DFT results

Boltzmann equation in the hybrid HSE06 run on molybdenum dioxide in Pnma finished: share of the lattice thermal conductivity that is tunnelling between modes at 300 K by the Boltzmann equation in HSE06 = 1.83 %, ratio of the best direction's lattice thermal conductivity to the worst's at 300 K by the Boltzmann equation in HSE06 = 1.63, lattice thermal conductivity in HSE06 at 300 K in the worst direction = 16.82 W/(m K), mean width of the phonons, as a share of their frequency, at 300 K by the Boltzmann equation in HSE06 = 0.60 %, mean lattice thermal conductivity at 300 K by the Boltzmann equation in HSE06 = 22.29 W/(m K)